Simulation summary

r²SCAN+rVV10 predicts that Cu₄HfTe₄ (space group #121) (at 600 K) has a cubic force at classical thermal amplitudes (% of harmonic) of 28, a percentage contribution of four-phonon processes to the scattering of heat-carrying phonons of 17 and a percentage of lattice thermal conductivity from wave-like tunnelling of 8. r²SCAN predicts that Ba₃CaSn₂ (space group #72) (at 600 K) has a cubic force at classical thermal amplitudes (% of harmonic) of 28, a percentage contribution of four-phonon processes to the scattering of heat-carrying phonons of 16 and a percentage of lattice thermal conductivity from wave-like tunnelling of 23. r²SCAN predicts that Sr2TmRuO6 (space group P21/c) (at 300 K) has a cubic force at classical thermal amplitudes (% of harmonic) of 15, a percentage contribution of four-phonon processes to the scattering of heat-carrying phonons of 10 and a percentage of lattice thermal conductivity from wave-like tunnelling of 12. r²SCAN+U predicts that CaCoGe2O6 (space group C2/c) (at 300 K) has a cubic force at classical thermal amplitudes (% of harmonic) of 16, a percentage contribution of four-phonon processes to the scattering of heat-carrying phonons of 6 and a percentage of lattice thermal conductivity from wave-like tunnelling of 10. r²SCAN+U gives VSiO₃ (space group #15) (at 300 K) a cubic force at classical thermal amplitudes (% of harmonic) of 13, a percentage contribution of four-phonon processes to the scattering of heat-carrying phonons of 3 and a percentage of lattice thermal conductivity from wave-like tunnelling of 2. r²SCAN gives CuInW₂O₈ (space group #15) (at 300 K) a cubic force at classical thermal amplitudes (% of harmonic) of 15, a percentage contribution of four-phonon processes to the scattering of heat-carrying phonons of 13 and a percentage of lattice thermal conductivity from wave-like tunnelling of 12. r²SCAN gives Sr4N2HBr (space group R-3m) (at 300 K) a cubic force at classical thermal amplitudes (% of harmonic) of 17, a percentage contribution of four-phonon processes to the scattering of heat-carrying phonons of 9 and a percentage of lattice thermal conductivity from wave-like tunnelling of 4. r²SCAN+U predicts that BaV(SO₄)₂ (space group #148) (at 600 K) has a cubic force at classical thermal amplitudes (% of harmonic) of 18, a percentage contribution of four-phonon processes to the scattering of heat-carrying phonons of 19 and a percentage of lattice thermal conductivity from wave-like tunnelling of 24. r²SCAN+U predicts that CaVP₄O₁₂ (space group #15) (at 300 K) has a cubic force at classical thermal amplitudes (% of harmonic) of 13. r²SCAN+rVV10 gives MgCdSe₂ (space group #26) (at 300 K) a cubic force at classical thermal amplitudes (% of harmonic) of 23, a percentage contribution of four-phonon processes to the scattering of heat-carrying phonons of 22 and a percentage of lattice thermal conductivity from wave-like tunnelling of 1. r²SCAN predicts that barium tetragermanate (space group #150) (at 600 K) has a cubic force at classical thermal amplitudes (% of harmonic) of 20, a percentage contribution of four-phonon processes to the scattering of heat-carrying phonons of 15 and a percentage of lattice thermal conductivity from wave-like tunnelling of 34. r²SCAN gives aluminium arsenide (at 600 K) a cubic force at classical thermal amplitudes (% of harmonic) of 23, a percentage contribution of four-phonon processes to the scattering of heat-carrying phonons of 29 and a percentage of lattice thermal conductivity from wave-like tunnelling of 0.00. r²SCAN gives MgZr₂O₅ (space group #63) (at 600 K) a cubic force at classical thermal amplitudes (% of harmonic) of 19, a percentage contribution of four-phonon processes to the scattering of heat-carrying phonons of 15 and a percentage of lattice thermal conductivity from wave-like tunnelling of 15. r²SCAN+U predicts that MgFeF₆ (space group #2) (at 300 K) has a cubic force at classical thermal amplitudes (% of harmonic) of 20, a percentage contribution of four-phonon processes to the scattering of heat-carrying phonons of 13 and a percentage of lattice thermal conductivity from wave-like tunnelling of 11. r²SCAN+U predicts that BaCaCrF₇ (space group #13) (at 300 K) has a cubic force at classical thermal amplitudes (% of harmonic) of 19, a percentage contribution of four-phonon processes to the scattering of heat-carrying phonons of 13 and a percentage of lattice thermal conductivity from wave-like tunnelling of 31. r²SCAN gives Ga₃AlP₄ (space group #121) (at 300 K) a cubic force at classical thermal amplitudes (% of harmonic) of 15, a percentage contribution of four-phonon processes to the scattering of heat-carrying phonons of 7 and a percentage of lattice thermal conductivity from wave-like tunnelling of 0.00. r²SCAN gives D019 Ti₃In (at 600 K) a cubic force at classical thermal amplitudes (% of harmonic) of 18, a percentage contribution of four-phonon processes to the scattering of heat-carrying phonons of 9 and a percentage of lattice thermal conductivity from wave-like tunnelling of 5. r²SCAN predicts that smithsonite (zinc(II) carbonate) (at 300 K) has a cubic force at classical thermal amplitudes (% of harmonic) of 13, a percentage contribution of four-phonon processes to the scattering of heat-carrying phonons of 8 and a percentage of lattice thermal conductivity from wave-like tunnelling of 7. r²SCAN gives Ba₂Ru₃O₁₀ (space group #12) (at 300 K) a cubic force at classical thermal amplitudes (% of harmonic) of 17, a percentage contribution of four-phonon processes to the scattering of heat-carrying phonons of 13 and a percentage of lattice thermal conductivity from wave-like tunnelling of 25. r²SCAN predicts that AlSiCN (space group #156) (at 600 K) has a cubic force at classical thermal amplitudes (% of harmonic) of 16, a percentage contribution of four-phonon processes to the scattering of heat-carrying phonons of 4 and a percentage of lattice thermal conductivity from wave-like tunnelling of 0.00. r²SCAN predicts that BaMnAsF (space group P4/nmm) (at 600 K) has a cubic force at classical thermal amplitudes (% of harmonic) of 30, a percentage contribution of four-phonon processes to the scattering of heat-carrying phonons of 12 and a percentage of lattice thermal conductivity from wave-like tunnelling of 4. r²SCAN+U gives Ba₂VO(PO₄)₂ (space group #15) (at 300 K) a cubic force at classical thermal amplitudes (% of harmonic) of 14, a percentage contribution of four-phonon processes to the scattering of heat-carrying phonons of 19 and a percentage of lattice thermal conductivity from wave-like tunnelling of 28. r²SCAN predicts that CuTi2O5 (space group C2/c) (at 300 K) has a cubic force at classical thermal amplitudes (% of harmonic) of 15, a percentage contribution of four-phonon processes to the scattering of heat-carrying phonons of 8 and a percentage of lattice thermal conductivity from wave-like tunnelling of 15. r²SCAN+U predicts that MgMnSnO₄ (space group #74) (at 600 K) has a cubic force at classical thermal amplitudes (% of harmonic) of 23, a percentage contribution of four-phonon processes to the scattering of heat-carrying phonons of 9 and a percentage of lattice thermal conductivity from wave-like tunnelling of 7.